{"compound": "AlN(100) slab", "space_group": "Fm-3m, no. 225", "experimental value": "AlN (P63mc): surface ionisation energy = 9.5 eV (air-exposed epitaxial film, unchanged after sputter and anneal, synchrotron ARUPS); AlN (phase not stated): surface electron affinity = 1.9 eV (clean surface, approximate)", "method": "r²SCAN+rVV10", "surface semilocal electron affinity [eV]": -1.05, "surface semilocal ionisation energy [eV]": 4.80}
{"compound": "Sr3Ni2Al7", "space_group": "R-3m, no. 166", "method": "DFT (r2SCAN)", "width of hyperbolic range [eV]": 0.00, "mean interband ε2 from 800 to 2500 nm": 36}
{"compound": "Ba2SiO4", "space_group": "Pnma, no. 62", "method": "DFT (r2SCAN)", "bulk over shear modulus": 2.58, "longitudinal sound speed [km/s]": 4.60, "transverse sound speed [km/s]": 2.32, "mean sound speed [km/s]": 2.61, "Debye temperature [K]": 292, "minimum lattice thermal conductivity [W/(m K)]": 0.73}
{"compound": "Na2YLaO4", "space_group": "P2/m, no. 10", "method": "DFT (PBEsol)", "remark": "without LO-TO splitting", "highest zone-center phonon frequency [cm-1]": 491}
{"compound": "Pt7InSb2", "space_group": "I4/mmm", "method": "r²SCAN+rVV10", "bulk modulus [GPa]": 196}
{"compound": "Na7U5Si4O24", "space_group": "P-1", "method": "hybrid DFT (HSE06)", "sizes of the largest moments within atomic spheres (U) [μB]": 0.89}
{"compound": "Cu4PtO5", "space_group": "P2/m, no. 10", "system": "300 K", "method": "DFT (r2SCAN)", "frequency below which heat is carried (50%) [cm-1]": 67, "frequency below which heat is carried (90%) [cm-1]": 164}
{"compound": "Rb4HfS4", "space_group": "I-42m, no. 121", "method": "DFT (LDA)", "remark": "doubtful: it relaxed to a cell whose proportions differ from the given one's by over 8%", "elastic constant C11 [GPa]": 39.37, "elastic constant C12 [GPa]": 9.44, "elastic constant C13 [GPa]": 6.25, "elastic constant C33 [GPa]": 9.28, "elastic constant C44 [GPa]": -0.71}
{"compound": "Ca2Ni", "space_group": "Cmcm", "method": "DFT (r2SCAN)", "formation energy [eV/atom]": -0.05}
{"compound": "SrPd5Si3", "space_group": "Cmcm, no. 63", "method": "DFT (r2SCAN)", "unscreened plasma energy of free electrons [eV]": 3.46, "least unscreened plasma energy over polarisations [eV]": 3.10, "lowest plasmon [eV]": 14.95, "plasmonic quality −ε1/ε2 at 633 nm": 0.39, "sunlight absorbed by an opaque piece [%]": 41, "daylight through a 10 nm film [%]": 30}
{"compound": "Ag2Zn2S3", "space_group": "F222, no. 22", "method": "r²SCAN+rVV10", "volume [Å³/atom]": 20.2}
{"compound": "WTaB", "space_group": "I4/mcm, no. 140", "system": "statistically disordered mixed crystal", "method": "DFT (r2SCAN)", "remark": "The cell didn't keep the structure that is given, since the atoms of one kind of site moved 0.20 Å together, so its values are those of a distorted form", "formation energy [eV/atom]": -0.46}